First-principles data

Within DFT-r2SCAN, Ag6V2O13As2 (space group #15) is found to have an arsenic 4p occupation number per atom of 1.2, a band center ε_4p − E_VBM of occupied As states of -6.04 eV, an oxygen 2p occupation number per atom of 4.9 and a band center ε_2p − E_VBM of occupied O states of -3.73 eV.